Calculations on HgBeTe2 [Pmc2_1] with r2SCAN+rVV10 yield an elastic constant C44 of 20.1 GPa, an elastic constant C55 of 19.5 GPa and an elastic constant C66 of 20.5 GPa.

Calculations on Sc3IrO [Pm-3m] with r²SCAN yield a Sc 3d electron count per atom (filled states) of 1.8, a mean energy of the filled scandium 3d states measured from the Fermi level of -2.22 eV, an Ir 5d electron count per atom (filled states) of 8.1, a mean energy of the filled iridium 5d states measured from the Fermi level of -2.38 eV, an O 2p electron count per atom (filled states) of 4.9 and a mean energy of the filled oxygen 2p states measured from the Fermi level of -7.13 eV.